First-principles data

PaLiKCl6 (P-31c, no. 163) by r²SCAN+rVV10 → cell volume V (Z = 2) 525.2 Å³